NbFeCoAl (F-43m) was studied in r²SCAN, where its interband ε2 (0.5 eV) equals 17, its interband ε2 (0.75 eV) equals 18, its interband ε2 (1 eV) equals 21, its interband ε2 (1.25 eV) equals 21, its interband ε2 (1.5 eV) equals 21 and its interband ε2 (2 eV) equals 22.
Tm2Pt (Pnma) was studied in r²SCAN, where its shear modulus equals 27.7 GPa, its Young's modulus equals 74.6 GPa, its Poisson ratio equals 0.35, its density equals 12.5 g/cm³, its hydrostatic bulk modulus equals 81.8 GPa and its universal anisotropy index equals 0.41.
Ti2ZrZn3 (P4/mmm) was studied in GGA-PBEsol, where its shear modulus (Hill average) equals 50.56 GPa, its Young's modulus (Hill average) equals 133.4 GPa, its elastic constant C11 equals 147.6 GPa, its elastic constant C12 equals 108.6 GPa, its elastic constant C13 equals 111.9 GPa and its elastic constant C33 equals 149.2 GPa.
Within r2SCAN+rVV10, the 2D heterostructure germanium monohydride/platinum diselenide is found to have a binding energy of 8.87 meV/Å², a spacing of 2.67 Å and an interface dipole of -0.0230 eV.
Within rev-vdW-DF2, an isolated sheet of ScSbS3 (P21/m) (1-layer-thick film) is found to have a mean electron mass of 0.66 m_e.
ZnMnO2 (I-42d) was studied in r2SCAN+U, where its electron density of states mass equals 0.28 m_e, its effective density of conduction states at 300 K equals 3.6e+18 per cm³, its distance to the next conduction band of its spin equals 3.51 eV, its hole mass equals 4.5 m_e, its hole density of states mass equals 12 m_e and its effective density of valence states at 300 K equals 1e+21 per cm³.
Within HSE06 + SOC, holes in K2MgF4 (I4/mmm) (remark: The holes are so heavy that they may hop rather than move in bands, which the calculation assumes) is found to have a Seebeck coefficient at 300 K (doping 1e+18 per cm³) of 763 μV/K, a Seebeck coefficient at 300 K (doping 1e+19 per cm³) of 565 μV/K, a Seebeck coefficient at 300 K (doping 1e+20 per cm³) of 368 μV/K and a Seebeck coefficient at 300 K (doping 1e+21 per cm³) of 186 μV/K.
A (111)-oriented surface of Sr2AgCuO4 (P4/mmm) (top layer O, then Sr2AgCuO2) was studied in r²SCAN, where its work function equals 4.70 eV.
WMo3Se3Te5 (P3m1) (+1.5% biaxial strain in the (0001) plane) was studied in rev-vdW-DF2, where its strain normal to the (0001) plane equals -0.736 %.
Ag2CdSnS4 (I-4) was studied in HSE06, where its theoretical band gap equals 1.47 eV.
HfTiNbGe (P4mm) (in the HfTiNbSn lattice) was studied in MACE-MPA-0 (machine-learned potential), where its lowest optical phonon at the zone centre (negative if imaginary) equals 83.93 cm⁻¹.
Rb2CoV2O7 (P-421m) was studied in r2SCAN+U, where its theoretical band gap equals 2.78 eV.
Within r²SCAN, LiLa2TaO6 (P21/c) (P = 12 GPa) is found to have a mean electron mass of 1.74 m_e.
MgCr2V2S8 (Imm2) was studied in r²SCAN, where its energy above hull equals 45 meV/atom, its cohesive energy equals 4.32 eV/atom and its density equals 3.31 g/cm³.
Sc3RhO (Cmcm) was studied in r²SCAN, where its reflectance (450 nm) equals 36 %, its reflectance (550 nm) equals 42 %, its reflectance (633 nm) equals 52 % and its reflectance (650 nm) equals 52 %.
barium molybdate(VI) (C2/m) was studied in r²SCAN, where its density equals 4.39 g/cm³. Measurements on BaMoO4 (scheelite, I41/a) find a density of 4.975 g/cm³.
Within r²SCAN, a (001)-oriented surface of Y4Ni3Ir (Pmm2) (non-spin-polarized) is found to have a surface energy of 0.95 J/m2.
SrLaAuSe3 (P21/m) was studied in r2SCAN+rVV10, where its energy above hull equals 99 meV/atom, its cohesive energy equals 4.73 eV/atom, its density equals 6.62 g/cm³ and its formation energy with spin-orbit coupling equals -1.714 eV/atom.
Within r²SCAN, HfTi2N4 (Fd-3m) is found to have an energy of formation of -1.65 eV/atom.
tetragonal zinc tin phosphide (100) grown on cubic gallium phosphide (100), coincidence cell 2 was studied in r2SCAN+rVV10 (remark: not checked against measurements), where its valence offset (film less substrate) equals 0.15 eV and its conduction offset (film less substrate) equals -0.34 eV.
A substitutional N impurity at the S site in Ag2MgSiSe3S (Cm) was studied in DD-RSH-CAM (remark: further charges may be stable), where its transition level above valence band (0/-1) equals 0.53 eV and its transition level below conduction band (0/-1) equals 1.90 eV.
A Si vacancy defect in Ac3Si2S8I (C2/c) (in the growth limit that most favours this defect) was studied in r2SCAN+rVV10 with HSE06 band edges (remark: further charges may be stable), where its formation energy with Fermi level in mid gap equals 2.35 eV.
Within r²SCAN, YBi2O4Te (P4/mmm) is found to have a field gradient Vzz (O) of -6.33 ×10²¹ V/m², a field gradient's asymmetry (O) of 0.94, a quadrupole coupling size (O) of 3.92 MHz, a highest NQR line (O) of 1.05 MHz, a field gradient Vzz (Te) of -44.8 ×10²¹ V/m² and a field gradient's asymmetry (Te) of 0.00.
Within r2SCAN+rVV10, Ca5Ga2Sb6 (Pbam) is found to have an elastic constant (C44) of 25.8 GPa, an elastic constant (C55) of 20.5 GPa and an elastic constant (C66) of 31.0 GPa.
Within r²SCAN, ZrPd6Pt2 (P42/mnm) is found to have a resistivity times mean free path along worst axis of 12.7 ×10⁻¹⁶ Ω m².
Within r2SCAN with HSE06 band edges, the amorphous hafnium oxide–Nb3Tc interface (remark: a learned potential made the glass; doubtful) is found to have a hole barrier of 4.08 eV.
Within r2SCAN+rVV10, C17H13ClO6 (P-1) is found to have an energy above hull of 214 meV/atom, a cohesive energy of 5.21 eV/atom and a density of 1.71 g/cm³.
Within r2SCAN and r2SCAN+rVV10, ReBr3 (R-3m) is found to have a highest polar longitudinal frequency of 279 cm-1.
Within mBEEF, Ca2SiSe4 (Cmmm) is found to have a volume of 27.6 Å³/atom.
Within r2SCAN+rVV10, C13H11Cl2CuN3OS (P-1) is found to have an energy above hull of 259 meV/atom, a cohesive energy of 4.93 eV/atom and a density of 1.84 g/cm³.
Within r²SCAN, Ti3NbN4 (Pm-3m) (calculated at 300 K) is found to have a cubic forces at classical thermal displacements percent of harmonic of 13, a four phonon percent of heat carrying phonons scattering of 33 and a tunnelling percent of conductivity of 2.
Tl3La2ScS6 (C2/m) was studied in r2SCAN+rVV10, where its field gradient Vzz (La) equals 6.69 ×10²¹ V/m², its field gradient's asymmetry (La) equals 0.27, its quadrupole coupling size (La) equals 33.3 MHz, its highest NQR line (La) equals 7.09 MHz, its field gradient Vzz (Sc) equals 0.88 ×10²¹ V/m² and its field gradient's asymmetry (Sc) equals 0.09.